Q: What does DFT (PBEsol) give for a Ru atom occupying a Rh lattice site in TiVRhGa (space group F-43m, cubic) (1 in 8)?
A: The substitution energy is 0.42 eV.

Q: What does r²SCAN+rVV10 give for Sc4BiSb3 (space group Pm-3m, cubic)?
A: The net moment is 0.00 μB/atom.

Task: estimate the r²SCAN+rVV10 result for Rh(111) on an AlN(10−10) substrate (remark: this method failed its lab check).
Answer: work of separation 2.64 J/m², work of adhesion (at most twice the metal's surface energy) 2.64 J/m² and contact angle 91 degrees

Task: estimate the r2SCAN meta-GGA result for rock-salt LaN.
Answer: electron density of states mass 0.70 m_e, effective density of conduction states at 300 K 1.5e+19 per cm³, distance to the next conduction band 3.80 eV, hole mass 0.68 m_e, hole density of states mass 2.2 m_e and effective density of valence states at 300 K 8e+19 per cm³

Task: estimate the r2SCAN meta-GGA result for the (001) surface plane of MgCdGe2P4 (space group I-4, tetragonal) (a half-occupied layer of CdGe termination above 2 P).
Answer: mean surface energy 0.93 J/m², filled surface states above valence top 0.11 eV, empty surface states below conduction bottom 1.13 eV and mean tensile surface stress averaged over directions 1.0 N/m

Q: What does r²SCAN with spin–orbit coupling give for valence-band holes in scheelite-type NaTcO4 (space group I4_1/a, tetragonal)?
A: The highest power factor over relaxation time (300 K) is 17 ×10¹⁰ W/(m K² s), the highest power factor over relaxation time (600 K) is 27 ×10¹⁰ W/(m K² s) and the highest power factor over relaxation time (900 K) is 30 ×10¹⁰ W/(m K² s).

Q: What does QSGW give for LaGaOSe2 (space group Pca2_1, orthorhombic)?
A: The least direct gap by QSGW is 3.42 eV.

Q: What does r²SCAN+rVV10 give for amorphous Ge17Se50Te33 (remark: a learned potential made the glass)?
A: The harmonic heat capacity (500 K) is 0.261 J/(g K) and the harmonic heat capacity (600 K) is 0.262 J/(g K).

Q: What does PET-MAD-S 1.6 (machine-learned potential) give for Bi2GaS4I (space group C2/m)?
A: The shear modulus (Hill average) is 19.38 GPa, the Young's modulus (Hill average) is 48.30 GPa, the Poisson's ratio (Hill average) is 0.246, the longitudinal speed of sound in a polycrystal is 3.151 km/s, the transverse speed of sound in a polycrystal is 1.828 km/s and the elastic Debye temperature is 202.3 K.

Task: estimate the r2SCAN meta-GGA result for Nb9Ni4Si (space group I4/mcm, tetragonal).
Answer: unscreened plasma energy of free electrons 2.19 eV, least unscreened plasma energy over polarisations 1.72 eV, lowest plasmon 19.23 eV, plasmonic quality −ε1/ε2 at 633 nm 0.17, sunlight absorbed by an opaque piece 33 % and daylight through a 10 nm film 15 %

Task: estimate the r2SCAN meta-GGA result for Nb3Pt2N (space group P4_132, cubic).
Answer: states at the Fermi level 0.68 per eV per atom

Q: What does LC-ωPBE give for Al2Sc3N5 (space group C2/m, monoclinic)?
A: The theoretical band gap is 6.40 eV.

Task: estimate the r2SCAN meta-GGA result for a self-trapped hole in AgAuF4 (space group I4/mcm).
Answer: trapping energy 0.04 eV, level above valence band 0.26 eV and distortion energy 0.22 eV

Q: What does r²SCAN+rVV10 and r²SCAN give for CuAlTe2 (space group Pm, monoclinic)?
A: The elastic constant (C46) is -1.4 GPa.

Q: What does r2SCAN meta-GGA give for sodalite-type Cd4Al6O12Te (at 300 K)?
A: The cubic forces at classical thermal displacements percent of harmonic is 16, the four phonon percent of heat carrying phonons scattering is 8 and the tunnelling percent of conductivity is 5.

Task: estimate the r2SCAN meta-GGA result for CaPtP (space group P-6m2).
Answer: energy of formation -1.27 eV/atom